compound & space group & case & functional & remark & result \\
\hline
cubic ordered Cu$_4$Se$_{0.5}$S$_{2.5}$ & F-43m & - & r²SCAN & - & ⟨q$_{Bader}$⟩(Cu) 0.60 e; ⟨q$_{Bader}$⟩(Se) -0.68 e; ⟨q$_{Bader}$⟩(S) -0.82 e \\
tetragonal Al$_2$AuTa & P4/mmm & - & r²SCAN & - & volume per atom 16.0 Å^3/atom \\
tetragonal CaCsICl$_2$ & P4/mmm & - & r2SCAN+rVV10 & - & Cs-site V$_{zz}$ 3.10 ×10²¹ V/m²; η$_Q$(Cs) 0.00; magnitude of C$_Q$(Cs) 0.257 MHz; highest nuclear quadrupole resonance frequency of cesium 0.055 MHz; Ca-site V$_{zz}$ 2.04 ×10²¹ V/m²; η$_Q$(Ca) 0.00 \\
hexagonal TaLaSi$_3$ & P6$_3$/mmc & - & r²SCAN & - & La-site V$_{zz}$ 0.94 ×10²¹ V/m²; η$_Q$(La) 0.00; magnitude of C$_Q$(La) 4.70 MHz; highest nuclear quadrupole resonance frequency of lanthanum 1.01 MHz; Ta-site V$_{zz}$ -17.6 ×10²¹ V/m²; η$_Q$(Ta) 0.00 \\
trigonal europous bromide (EuBr$_2$) & P-3m1 & - & r2SCAN+rVV10 & - & effective mass of electrons 0.69 mₑ \\
KNbF6 & P42/mcm & holes & r2SCAN + spin-orbit coupling & The holes are so heavy that they may hop rather than move in bands, which the calculation assumes & maximum power factor per unit relaxation time (PF/τ) at 300 K 7.2 ×10¹⁰ W/(m K² s); maximum power factor per unit relaxation time (PF/τ) at 900 K 8.3 ×10¹⁰ W/(m K² s) \\
Ruddlesden-Popper ZrBa$_2$O$_4$ & I4/mmm & Ba and Zr on each other's sites, charge: 0 & r²SCAN & - & site-exchange energy for two neighboring atoms 5.22 eV \\
rhombohedral MoVSc$_2$O$_6$ & R3 & - & r2SCAN+U & - & shear modulus 71.8 GPa; modulus of elasticity 192 GPa; negative ratio of transverse to axial strain 0.34; theoretical density 4.86 g/cm^3; bulk modulus (K) 199 GPa; universal anisotropy index A^U 0.17 \\
rhombohedral Au$_{17}$Ba$_2$ & R-3m & non-spin-polarized & r²SCAN & - & bulk modulus B$_0$ 112 GPa \\
amorphous Se$_{78}$Sb$_{17}$Ge$_5$ & - & - & r2SCAN+rVV10 & a learned potential made the glass; this method failed its lab check; its conductivities tend to be low & harmonic (Allen-Feldman) thermal conductivity at 600 K 0.138 W/(m K) \\
orthorhombic InHgF$_5$ & Cmcm & - & HSE06 & - & theoretical bandgap energy 3.86 eV \\
tetragonal RhNiP & P4/nmm & - & r2SCAN + spin-orbit coupling & The undoped crystal's own electrons and holes change the coefficient by 10 μV/K or more up to 10²¹ per cm³ at 300 K, up to 10²¹ at 600 K and up to 10²¹ at 900 K, and the second set's often at heavier doping and lower temperature too. Those values, of which some even have their sign reversed, hang on the overlap, and on giving electrons and holes the same relaxation time. r2SCAN can close a real gap & intrinsic Seebeck coefficient at 300 K -6 μV K⁻¹; intrinsic Seebeck coefficient at 600 K -11 μV K⁻¹; intrinsic Seebeck coefficient at 900 K -16 μV K⁻¹ \\
trigonal Al$_2$Au$_2$Ni$_2$TiZr & P3m1 & - & PET-OMat-S (machine-learned potential) & - & volume per atom 16.1 Å^3/atom \\
trigonal PbHfS$_3$Te & P3m1 & - & r2SCAN+rVV10 & without LO-TO splitting & highest Γ-point phonon frequency 322 cm^-1 \\
cubic OsEu$_2$H$_6$ & Fm-3m & - & r²SCAN & - & bulk modulus B$_0$ 58 GPa \\
laurite (ruthenium(IV) sulfide) & - & $\mathrm{As_{S}}$ & r2SCAN with HSE06 band edges & further charges may be stable & acceptor ionization energy (0/-1) 0.06 eV; E$_c$ − ε(0/-1) 1.68 eV \\
tetragonal V$_4$MgO$_9$ & P4/n & - & r2SCAN+U & - & volume per atom 11.5 Å^3/atom \\
diamond(001)–Ir$_2$Si interface & - & - & r²SCAN & - & interface energy 3.72 J m-2 \\
TlGeAsO4 & P21/m & - & r2SCAN+rVV10 & - & ΔE$_{hull}$ 99 meV atom⁻¹; cohesive energy of the solid 4.37 eV atom⁻¹; theoretical density 5.55 g/cm^3; ΔE$_f$ with SOC -1.359 eV atom⁻¹ \\
cubic CuCo$_2$V & Fm-3m & - & r²SCAN & - & unscreened free-electron (Drude) plasma energy 3.45 eV; energy of the lowest-lying plasmon 6.83 eV; solar-weighted absorptance of an optically thick sample 38 %; VLT (10 nm film) 9 %; ⟨ε$_2$^inter⟩ (800–2500 nm) 37 \\
cubic Th$_6$CoCl$_{15}$ & Im-3m & - & r2SCAN+rVV10 shifted to the HSE06 gap & - & long-wavelength index of refraction 2.26; electronic contribution to the dielectric constant 5.11; refractive index at a wavelength of 589 nm 2.15; direct absorption edge (α = 1 μm⁻¹) 1.42 eV; theoretical absorption onset relative to the band gap 0.00 eV; direct absorption edge (α = 10 μm⁻¹) 1.63 eV \\
rhombohedral ordered GeTe$_{0.25}$Se$_{0.75}$ & R3m & - & r2SCAN+rVV10 & - & electron DOS effective mass 0.37 mₑ; effective DOS N$_c$ (T = 300 K) 5.7e+18 cm⁻³; energy of the next conduction band above the lowest one 0.00 eV; effective hole mass 0.47 mₑ; hole density-of-states effective mass 1.3 mₑ; effective density of states at the valence band edge at 300 K 3.8e+19 cm⁻³ \\
tetragonal ZrSc$_2$As$_2$ & P4/mbm & - & r²SCAN & - & ρ × λ (worst axis) 33.3 ×10⁻¹⁶ Ω m² \\
ReWSeS$_3$ & - & sheet & PBEsol & doubtful & E$_{vac}$ − E$_F$ 4.19 eV \\